First-principles data

Within r2SCAN, NaIn(SeO3)2 (Pnma) is found to have an E_above_hull of 0.0 meV atom⁻¹, an energy of cohesion of 3.90 eV atom⁻¹ and a crystal density of 4.47 g/cm³.
Within HSE12s, the (110) surface of ScAgZn2 (Fm-3m) (13.5 Å film) is found to have a WF of 3.92 eV.